First-principles data

We ran PBEsol on BaBi2S3O3 [Cm, #8] (remark: doubtful: the gap is so narrow that the bands may be inverted) and found that its mean electron mass is 0.20 m_e.
We ran HSE06 on ferroelectric LiTaO3 [R3c] and found that its mean electron mass is 0.98 m_e.